compound & symmetry & theory & remark & computed G0W0+BSE optical gap [eV] \\
\hline
CdAlCl$_{4}$ & P-3 & G0W0 with the Bethe-Salpeter equation (from r2SCAN) & estimated for the indirect exciton, with the direct one at 4.42 eV & 4.13 \\